* ordered Mg$_{0.75}$Zn$_{0.25}$S in R$\bar{3}$m, No. 166: r2SCAN+D4 lowest optical phonon at the zone centre (negative if imaginary) 82.92 cm⁻¹, mean electronic relative permittivity 5.566, long-wavelength refractive index (mean over directions) 2.359, birefringence (extraordinary less ordinary index) -0.032
* KIrTe$_2$ in P$\bar{3}$m1, No. 164: r2SCAN meta-GGA lowest optical phonon at the zone centre (negative if imaginary) 93.14 cm⁻¹, mean lattice thermal conductivity at 300 K 6.822 W/(m K), lattice thermal conductivity across the c axis at 300 K 9.310 W/(m K), lattice thermal conductivity along the c axis at 300 K 1.848 W/(m K), mean lattice thermal conductivity at 300 K with a single isotope of each element 6.984 W/(m K)
* α-La$_2$WO$_6$, biaxial ε$_∥$ = -0.75%, (001) plane: r2SCAN meta-GGA lowest optical phonon at the zone centre (negative if imaginary) 41.18 cm⁻¹, mean electronic relative permittivity 4.324, long-wavelength refractive index (mean over directions) 2.079
* ZrNbW$_2$C$_2$ in Pm, No. 6: SevenNet-0 (machine-learned potential) lowest optical phonon at the zone centre (negative if imaginary) 120.5 cm⁻¹
* F in I4/m: DFT-LDA lowest optical phonon at the zone centre (negative if imaginary) -98.98 cm⁻¹
* W$_3$Ta$_2$C$_5$ in P$\bar{6}$m2, No. 187: HSE06 hybrid DFT lowest optical phonon at the zone centre (negative if imaginary) 81.41 cm⁻¹
* ordered AgIn$_{0.5}$Ga$_{0.5}$F$_3$ in C2/m, No. 12, at the lattice parameters of Ag$_2$AuGaF$_6$: DFT (PBEsol) lowest optical phonon at the zone centre (negative if imaginary) -30.92 cm⁻¹
* Ti2PtSSe5 in P3m1, at 4 GPa: r2SCAN+rVV10 lowest optical phonon at the zone centre (negative if imaginary) 37.45 cm⁻¹
* Sr6Bi3IBr2 in C2/m, +4.5% biaxial strain in the (001) plane, other dimensions held: r2SCAN meta-GGA lowest optical phonon at the zone centre (negative if imaginary) -26.62 cm⁻¹
* BaAgAuTe$_2$ in Cmme, No. 67: PET-OMAD-S (machine-learned potential) lowest optical phonon at the zone centre (negative if imaginary) -38.37 cm⁻¹
* PdPtIn$_2$ in Fm$\bar{3}$m, No. 225, at the lattice parameters of PdNiIn$_2$: r2SCAN meta-GGA lowest optical phonon at the zone centre (negative if imaginary) 106.4 cm⁻¹
* ordered Cd$_{0.75}$Hg$_{0.25}$Se$_{0.5}$S$_{0.25}$Te$_{0.25}$ in Cm, No. 8: PET-OMat-S+D3(BJ) (machine-learned potential) lowest optical phonon at the zone centre (negative if imaginary) 14.60 cm⁻¹